Simulation summary

- Na2PbMnP2O8 in P-3m1: DFT-PBEsol (remark: doubtful) electron band mass 1.12 mₑ
- La₅Y₃Sb₈ in R3̄m, rhombohedral, under biaxial strain of +2.25% in the (0001) plane: vdW-DF3-opt1 E_strain 8.049 meV/atom, average in-plane stress (σxx + σyy)/2 (tensile > 0) 1.850 GPa
- C6H13O3P in P21/m: r²SCAN+rVV10 bandgap pressure coefficient αP 71.5 meV/GPa, calculated ∂Eg/∂(ln V) -0.96 eV, calculated dE_g^dir/d ln V -1.72 eV, bulk modulus 13.4 GPa
- NH₄Li(NH₃)₄PNH₂S₃·NH₃ in P1̄, triclinic: r²SCAN+rVV10 K/G 2.02, vl 4.28 km/s, S-wave velocity VS 2.34 km/s, mean sound speed 2.61 km/s, characteristic Debye temperature Θ 368 K, minimum phonon thermal conductivity 1.1 W/(m·K)